DFT (r2SCAN) run on Ba2Hg2O3I2 [P-1] finished: magnetic moment per formula unit = 0.00 μB
mBEEF run on CrWNi10 [Cm] (remark: doubtful; another spin order may be lower) finished: magnetic moment = 6.67 μB per formula unit
WC run on Ag2Cr3S6Te [P-62m] (remark: another spin order may be lower) finished: total spin moment = 1.93 μB/formula unit
DFT (r2SCAN) run on ScHfGe2N5 [C2/m] finished: magnetic moment = 0.00 μB/formula unit
hybrid DFT (HSE06) run on Ba2TeO5 [P4/mmm] finished: magnetic moment = 0.00 μB per formula unit
r2SCAN+U run on SrCo2O4 [Pmmn] finished: magnetic moment per formula unit = 0.00 μB
DFT (r2SCAN) run on CeCuSi2 [Cmcm] finished: magnetic moment per formula unit = 0.00 μB
DFT (r2SCAN) run on TiIr2O6 [Pbcn] finished: magnetic moment per formula unit = 0.00 μB
DFT (PBEsol) run on MnPt2 [Immm] (remark: not the ground state) finished: net magnetic moment = 3.36 μB/formula unit
DFT (r2SCAN) run on BaSr2MgSi2O8 [P-3m1] finished: net magnetic moment = 0.00 μB/formula unit
DFT (r2SCAN) run on AgMnO4 [I41/a] finished: magnetic moment per formula unit = 0.00 μB
DFT (r2SCAN) run on Ba2AcNb7O17 [P2/m] finished: net magnetic moment = 0.00 μB/formula unit
DFT (r2SCAN) run on BaSrCu2S3 [P21/m] finished: net moment = 0.00 μB/formula unit
rVV10 run on Cs2AgF4 [Cmce] (remark: in its own antiferromagnetic order) finished: total spin moment per formula unit = 0.00 μB
DFT (r2SCAN) run on HfCr2N [Cm] (remark: doubtful; another spin order may be lower) finished: total magnetic moment = 2.35 μB/formula unit
r2SCAN+rVV10 run on BaRuGeO [P4/nmm] finished: net magnetic moment = 0.00 μB per formula unit